Simulation summary

At the r2SCAN meta-GGA level, cesium dithionate (No. 186) shows a powder d of 0.20 pm/V, a largest d with pump and harmonic polarised alike of 0.23 pm/V and a Miller ratio of 0.082 pm/V.